Computed values

La2Sn2O7 (Fd-3m), neutral O vacancy
functional: r²SCAN
M_tot(with vacancy) − M_tot(pristine): 0.00 Bohr magnetons

monoclinic Sr₈Mn₈O₂₁ (P2/m, monoclinic), neutral vacant O site (Va_O)
functional: r2SCAN+U
M_tot(with vacancy) − M_tot(pristine): 0.00 Bohr magnetons

hexagonal WMo₃Se₈ (P6₃/mmc, hexagonal), neutral vacant Se site (Va_Se)
functional: r2SCAN+rVV10
M_tot(with vacancy) − M_tot(pristine): 0.00 Bohr magnetons